Q: What does MACE-MPA-0 (machine-learned potential) give for Mo3HfCN3 (P4mm)?
A: The unit-cell volume (8 atoms) is 87.93 Å³.

Task: estimate the HSEsol result for monoclinic Rb₃BAs₂ (C2/c).
Answer: unit-cell volume (24 atoms) 807.8 Å³

Q: What does PET-OMat-S (machine-learned potential) give for PtSn4-type IrSn₄?
A: The unit-cell volume (Z = 4) is 474.6 Å³.

Task: estimate the r2SCAN meta-GGA result for monoclinic Ba₅In₄ (C2/m).
Answer: unit-cell volume (Z = 2) 747.5 Å³